Simulation summary

compound; space group; theory; remark; ΔEf [eV per atom]; measured
Al5N2P2Sb; R3m; N12; -; -0.29; -
ScMoGe; Pnma; r2SCAN; -; -0.61; -
CaGa2Al2; P4/nmm; BEEF-vdW; -; -0.29; -
HfZr2Ge2; P3m1; PBEsol; -; -0.27; -
MgF2; Cmce; r2SCAN; -; -3.71; MgF2 (P42/mnm): formation enthalpy -1124 kJ/mol (298 K, fluorine bomb calorimetry)
Au2CdSiS3Te; Cm; LDA; -; -0.29; -
K2LiPuCl6; P21/c; r2SCAN+rVV10; -; -2.35; -
Li4Cu2GaGe; P-4m2; r2SCAN; -; -0.29; -
TiGeO2; P2/m; r2SCAN+U; -; -2.42; -
ScAlGa; I4/mmm; SG4; -; -0.56; -
Pb2OSe; I-42d; LDA; doubtful: it includes the strain energy of another functional's geometry; -0.67; -
CrZrS2Br2; Pmm2; r2SCAN+rVV10; -; -1.39; -